Compound  Symmetry  System  Functional  Result
CaTi2O4-type MgAl2O4  -  at 300 K  r²SCAN  median mean free path Λ of thermal energy carriers 19 nm; median group velocity of heat-carrying phonons 5.5 km s⁻¹; τ_median of heat-conducting phonons 3.2 ps
HfZr4N5  I4/mmm  -  PET-OMat-S (machine-learned potential)  volume 12.0 Å3/atom